Simulation summary

We ran PET-OMat-S (machine-learned potential) on PtAuSb2 [P-3m1] and found that its lowest zone-centre optic mode frequency (negative when imaginary) is 39.36 1/cm.

We ran DFT (PBEsol) on trigonal ordered HgSi0.25Ge0.75Te [P3m1, trigonal] (-2.25% biaxial strain parallel to (0001)) and found that its lowest zone-centre optic mode frequency (negative when imaginary) is 44.15 1/cm.

We ran rVV10 on trigonal Bi2 Ge2 S5 [P-3m1, trigonal] and found that its lowest zone-centre optic mode frequency (negative when imaginary) is -88.57 1/cm.

We ran DFT (PBEsol) on tetragonal Ag1 H1 I2 [I4/mcm, tetragonal] (lattice parameters set to KHI2 values) and found that its lowest zone-centre optic mode frequency (negative when imaginary) is -75.88 1/cm.

We ran r2SCAN meta-GGA on In4BiSb3 [P-43m] (+2.4% uniaxial strain along [001], other dimensions held) and found that its lowest zone-centre optic mode frequency (negative when imaginary) is 35.65 1/cm.

When cubic Cd1 Mn3 N1 [Pm-3m, cubic] (lattice parameters set to Mn3ZnN values) is calculated with HSE06 hybrid DFT, the lowest zone-centre optic mode frequency (negative when imaginary) is 160.5 1/cm.

When cubic Mg1 Pt1 Sc1 Zn1 [F-43m, cubic] is calculated with optPBE-vdW, the lowest zone-centre optic mode frequency (negative when imaginary) is 88.38 1/cm.

We ran MACE-MPA-0 (machine-learned potential) on trigonal Au9 Nb2 Sb1 [P-3m1, trigonal] (remark: doubtful: it relaxed to a cell whose proportions differ from the given one's by over 8%) and found that its lowest zone-centre optic mode frequency (negative when imaginary) is 12.16 1/cm.